Simulation summary

* TlCu3S2 in P-3m1, No. 164, element: Tl: r²SCAN, harmonic one-dimensional root-mean-square displacement of thallium at 298 K from r2SCAN 0.194 Å